First-principles data

r2SCAN run on Mg3PtGa3Ge2 (No. 189) finished: modulus of rigidity = 40.0 GPa, Young modulus = 104 GPa, ν = 0.29, crystal density = 6.53 g/cm³, bulk modulus under hydrostatic loading = 83.9 GPa, universal anisotropy index A^U = 0.01
r2SCAN run on calcium manganite (CaMnO3) (No. 63) finished: modulus of rigidity = 116 GPa, Young modulus = 286 GPa
r2SCAN run on Y2RuSi2 (C2/m) finished: modulus of rigidity = 66.0 GPa, Young modulus = 165 GPa, ν = 0.25, crystal density = 5.63 g/cm³, bulk modulus under hydrostatic loading = 107 GPa, universal anisotropy index A^U = 0.31
r²SCAN+U run on V4O9 (No. 62) finished: modulus of rigidity = 46.5 GPa, Young modulus = 123 GPa, ν = 0.32, crystal density = 3.82 g/cm³, bulk modulus under hydrostatic loading = 110 GPa, universal anisotropy index A^U = 1.2; vs observed: density 3.77 g/cm³ (orthorhombic, X-ray density)
r2SCAN run on Sc5Rh4Pt (No. 123) finished: modulus of rigidity = 49.2 GPa, Young modulus = 133 GPa, ν = 0.35, crystal density = 8.23 g/cm³, bulk modulus under hydrostatic loading = 151 GPa, universal anisotropy index A^U = 0.20
r2SCAN run on Gd2TiO5 (No. 14) finished: modulus of rigidity = 37.1 GPa, Young modulus = 100 GPa, ν = 0.35, crystal density = 6.39 g/cm³, bulk modulus under hydrostatic loading = 105 GPa, universal anisotropy index A^U = 4.9
r2SCAN run on ordered Ti2Ga2.5Al0.5 (No. 83) finished: modulus of rigidity = 81.6 GPa, Young modulus = 199 GPa, ν = 0.22, crystal density = 6.10 g/cm³, bulk modulus under hydrostatic loading = 120 GPa, universal anisotropy index A^U = 0.29
r2SCAN run on Sc4PtAu2Zn (No. 166) finished: modulus of rigidity = 41.7 GPa, Young modulus = 111 GPa, ν = 0.33, crystal density = 9.22 g/cm³, bulk modulus under hydrostatic loading = 112 GPa, universal anisotropy index A^U = 0.41
r2SCAN run on V2Si2O7 (No. 227) finished: modulus of rigidity = 178 GPa, Young modulus = 441 GPa
r²SCAN+U run on Sr2Co(SeO3)3 (No. 2) finished: modulus of rigidity = 23.8 GPa, Young modulus = 61.2 GPa, ν = 0.28, crystal density = 4.49 g/cm³, bulk modulus under hydrostatic loading = 46.5 GPa, universal anisotropy index A^U = 0.50
LDA run on SrCa2Zn4 (No. 71) finished: modulus of rigidity = 14 GPa, Young modulus = 38 GPa
r2SCAN run on Ag3PbP7 (P21/m) finished: modulus of rigidity = 29 GPa, Young modulus = 71 GPa